First-principles data

HSE06 + SOC run on ordered Sr0.75Ca0.25O (Cmmm, no. 65), electrons finished: peak relaxation-time-normalized power factor at 300 K = 9.9 ×10¹⁰ W/(m K² s), peak relaxation-time-normalized power factor at 600 K = 29 ×10¹⁰ W/(m K² s), peak relaxation-time-normalized power factor at 900 K = 54 ×10¹⁰ W/(m K² s)
r2SCAN + SOC run on AgGaTe2 (P-4m2, no. 115), holes (remark: The undoped crystal's own electrons and holes change the coefficient by 10 μV/K or more up to 10¹⁹ per cm³ at 300 K, up to 10¹⁹ at 600 K and up to 10²⁰ at 900 K, and the second set's often at heavier doping and lower temperature too. Those values, of which some even have their sign reversed, hang on the gap, and on giving electrons and holes the same relaxation time. r2SCAN usually makes a gap too narrow. HSE06 gives these bands a gap of 0.31 eV) finished: (PF/τ)_max (300 K, abs(S) ≥ 100 μV/K) = 5.4 ×10¹⁰ W/(m K² s), (PF/τ)_max (600 K, abs(S) ≥ 100 μV/K) = 22 ×10¹⁰ W/(m K² s)
r2SCAN + SOC run on Ca5As3F (I4/mcm), holes finished: (PF/τ)_max (300 K, abs(S) ≥ 100 μV/K) = 4.2 ×10¹⁰ W/(m K² s)
HSE06 + SOC run on costibite (CoSbS), holes finished: peak relaxation-time-normalized power factor at 300 K = 6.3 ×10¹⁰ W/(m K² s), peak relaxation-time-normalized power factor at 600 K = 18 ×10¹⁰ W/(m K² s), peak relaxation-time-normalized power factor at 900 K = 30 ×10¹⁰ W/(m K² s)
r2SCAN + SOC run on hexagonal antiperovskite Ba3SbN (P63/mmc, no. 194), holes (remark: The undoped crystal's own electrons and holes change the coefficient by 10 μV/K or more up to 10¹⁸ per cm³ at 900 K, and the second set's often at heavier doping and lower temperature too. Those values hang on the gap, and on giving electrons and holes the same relaxation time. r2SCAN usually makes a gap too narrow. HSE06 gives these bands a gap of 1.30 eV) finished: peak relaxation-time-normalized power factor at 300 K = 5.1 ×10¹⁰ W/(m K² s), peak relaxation-time-normalized power factor at 600 K = 14 ×10¹⁰ W/(m K² s), peak relaxation-time-normalized power factor at 900 K = 23 ×10¹⁰ W/(m K² s)
r2SCAN + SOC run on ordered In0.5Ga0.5As (I-42d, no. 122), electrons (remark: The undoped crystal's own electrons and holes change the coefficient by 10 μV/K or more up to 10¹⁸ per cm³ at 900 K, and the second set's often at heavier doping and lower temperature too. Those values hang on the gap, and on giving electrons and holes the same relaxation time. r2SCAN usually makes a gap too narrow. HSE06 gives these bands a gap of 0.80 eV) finished: peak relaxation-time-normalized power factor at 300 K = 0.67 ×10¹⁰ W/(m K² s), peak relaxation-time-normalized power factor at 600 K = 2.3 ×10¹⁰ W/(m K² s), peak relaxation-time-normalized power factor at 900 K = 6.7 ×10¹⁰ W/(m K² s)
HSE06 + SOC run on K3AuSe2 (R-3c), electrons finished: peak relaxation-time-normalized power factor at 300 K = 3.6 ×10¹⁰ W/(m K² s), peak relaxation-time-normalized power factor at 600 K = 9.8 ×10¹⁰ W/(m K² s), peak relaxation-time-normalized power factor at 900 K = 17 ×10¹⁰ W/(m K² s)
r2SCAN + SOC run on ordered Ba0.8Sr0.2Te (R-3m, no. 166), holes finished: peak relaxation-time-normalized power factor at 300 K = 5.6 ×10¹⁰ W/(m K² s)
r2SCAN + SOC run on Ba2Sn3O8 (C2/m, no. 12), electrons finished: peak relaxation-time-normalized power factor at 300 K = 2.6 ×10¹⁰ W/(m K² s), peak relaxation-time-normalized power factor at 600 K = 7.2 ×10¹⁰ W/(m K² s), peak relaxation-time-normalized power factor at 900 K = 13 ×10¹⁰ W/(m K² s)
r2SCAN + SOC run on ordered Cd0.5Zn0.5SiP2 (I-4, no. 82), holes finished: (PF/τ)_max (300 K, abs(S) ≥ 100 μV/K) = 21 ×10¹⁰ W/(m K² s)
HSE06 + SOC run on K2CuP (Cmcm, no. 63), electrons finished: (PF/τ)_max (300 K, abs(S) ≥ 100 μV/K) = 3.5 ×10¹⁰ W/(m K² s), (PF/τ)_max (600 K, abs(S) ≥ 100 μV/K) = 9.6 ×10¹⁰ W/(m K² s), (PF/τ)_max (900 K, abs(S) ≥ 100 μV/K) = 29 ×10¹⁰ W/(m K² s)
r2SCAN + SOC run on Bi3InTe6 (R3m, no. 160), holes (remark: The undoped crystal's own electrons and holes change the coefficient by 10 μV/K or more up to 10¹⁹ per cm³ at 300 K, up to 10²⁰ at 600 K and up to 10²⁰ at 900 K, and the second set's often at heavier doping and lower temperature too. Those values, of which some even have their sign reversed, hang on the gap, and on giving electrons and holes the same relaxation time. r2SCAN usually makes a gap too narrow. HSE06 gives these bands a gap of 0.03 eV) finished: (PF/τ)_max (300 K, abs(S) ≥ 100 μV/K) = 1.8 ×10¹⁰ W/(m K² s)
r2SCAN + SOC run on GeTeSe (Immm, no. 71), holes (remark: The undoped crystal's own electrons and holes change the coefficient by 10 μV/K or more up to 10²¹ per cm³ at 300 K, up to 10²¹ at 600 K and up to 10²¹ at 900 K, and the second set's often at heavier doping and lower temperature too. Those values hang on the overlap, and on giving electrons and holes the same relaxation time. r2SCAN can close a real gap) finished: peak relaxation-time-normalized power factor at 300 K = 1.1 ×10¹⁰ W/(m K² s), peak relaxation-time-normalized power factor at 600 K = 3.6 ×10¹⁰ W/(m K² s), peak relaxation-time-normalized power factor at 900 K = 6.7 ×10¹⁰ W/(m K² s)
r2SCAN + SOC run on Ge(TeO3)2 (P21/c, no. 14), electrons finished: peak relaxation-time-normalized power factor at 300 K = 19 ×10¹⁰ W/(m K² s), peak relaxation-time-normalized power factor at 600 K = 28 ×10¹⁰ W/(m K² s), peak relaxation-time-normalized power factor at 900 K = 33 ×10¹⁰ W/(m K² s)
HSE06 + SOC run on CaAgP3O9 (P-1), electrons finished: peak relaxation-time-normalized power factor at 300 K = 3.2 ×10¹⁰ W/(m K² s), peak relaxation-time-normalized power factor at 600 K = 8.6 ×10¹⁰ W/(m K² s), peak relaxation-time-normalized power factor at 900 K = 15 ×10¹⁰ W/(m K² s)
r2SCAN + SOC run on Ba3SiO (Imma), electrons (remark: The undoped crystal's own electrons and holes change the coefficient by 10 μV/K or more up to 10¹⁸ per cm³ at 300 K, up to 10¹⁹ at 600 K and up to 10²⁰ at 900 K, and the second set's often at heavier doping and lower temperature too. Those values hang on the gap, and on giving electrons and holes the same relaxation time. r2SCAN usually makes a gap too narrow. HSE06 gives these bands a gap of 0.34 eV) finished: peak relaxation-time-normalized power factor at 300 K = 5.2 ×10¹⁰ W/(m K² s), peak relaxation-time-normalized power factor at 600 K = 16 ×10¹⁰ W/(m K² s), peak relaxation-time-normalized power factor at 900 K = 33 ×10¹⁰ W/(m K² s)
r2SCAN + SOC run on ordered GaAs0.25P0.75 (P-43m, no. 215), holes finished: (PF/τ)_max (300 K, abs(S) ≥ 100 μV/K) = 11 ×10¹⁰ W/(m K² s)
r2SCAN + SOC run on CaCl2-type CaBr2 (Pnnm, no. 58), electrons finished: (PF/τ)_max (300 K, abs(S) ≥ 100 μV/K) = 4.2 ×10¹⁰ W/(m K² s)
r2SCAN + SOC run on TeSe2 (R-3m, no. 166), electrons (remark: The undoped crystal's own electrons and holes change the coefficient by 10 μV/K or more up to 10¹⁸ per cm³ at 300 K, up to 10¹⁹ at 600 K and up to 10¹⁹ at 900 K, and the second set's often at heavier doping and lower temperature too. Those values hang on the gap, and on giving electrons and holes the same relaxation time. r2SCAN usually makes a gap too narrow. HSE06 gives these bands a gap of 0.25 eV) finished: (PF/τ)_max (300 K, abs(S) ≥ 100 μV/K) = 1.1 ×10¹⁰ W/(m K² s), (PF/τ)_max (600 K, abs(S) ≥ 100 μV/K) = 22 ×10¹⁰ W/(m K² s)
HSE06 + SOC run on Sn2O(CN2) (Pccn, no. 56), electrons finished: peak relaxation-time-normalized power factor at 300 K = 5.9 ×10¹⁰ W/(m K² s), peak relaxation-time-normalized power factor at 600 K = 21 ×10¹⁰ W/(m K² s), peak relaxation-time-normalized power factor at 900 K = 38 ×10¹⁰ W/(m K² s)
r2SCAN + SOC run on ThOs4As12 (Im-3), holes (remark: The undoped crystal's own electrons and holes change the coefficient by 10 μV/K or more up to 10¹⁸ per cm³ at 600 K and up to 10¹⁹ at 900 K, and the second set's often at heavier doping and lower temperature too. Those values hang on the gap, and on giving electrons and holes the same relaxation time. r2SCAN usually makes a gap too narrow. HSE06 gives these bands a gap of 0.65 eV) finished: (PF/τ)_max (300 K, abs(S) ≥ 100 μV/K) = 2.8 ×10¹⁰ W/(m K² s)
r2SCAN + SOC run on Hg3Te2S (Cmc21, no. 36), holes (remark: The undoped crystal's own electrons and holes change the coefficient by 10 μV/K or more up to 10¹⁹ per cm³ at 300 K, up to 10²⁰ at 600 K and up to 10²⁰ at 900 K, and the second set's often at heavier doping and lower temperature too. Those values, of which some even have their sign reversed, hang on the gap, and on giving electrons and holes the same relaxation time. r2SCAN usually makes a gap too narrow) finished: peak relaxation-time-normalized power factor at 300 K = 4.0 ×10¹⁰ W/(m K² s), peak relaxation-time-normalized power factor at 600 K = 11 ×10¹⁰ W/(m K² s), peak relaxation-time-normalized power factor at 900 K = 22 ×10¹⁰ W/(m K² s)
r2SCAN + SOC run on CaAgAsO4 (Cmcm, no. 63), holes finished: peak relaxation-time-normalized power factor at 300 K = 24 ×10¹⁰ W/(m K² s), peak relaxation-time-normalized power factor at 600 K = 48 ×10¹⁰ W/(m K² s), peak relaxation-time-normalized power factor at 900 K = 59 ×10¹⁰ W/(m K² s)
r2SCAN + SOC run on K2CuVS4 (Fddd), holes (remark: The undoped crystal's own electrons and holes change the coefficient by 10 μV/K or more up to 10¹⁸ per cm³ at 900 K, and the second set's often at heavier doping and lower temperature too. Those values hang on the gap, and on giving electrons and holes the same relaxation time. r2SCAN usually makes a gap too narrow. HSE06 gives these bands a gap of 2.29 eV) finished: peak relaxation-time-normalized power factor at 300 K = 15 ×10¹⁰ W/(m K² s), peak relaxation-time-normalized power factor at 600 K = 30 ×10¹⁰ W/(m K² s), peak relaxation-time-normalized power factor at 900 K = 40 ×10¹⁰ W/(m K² s)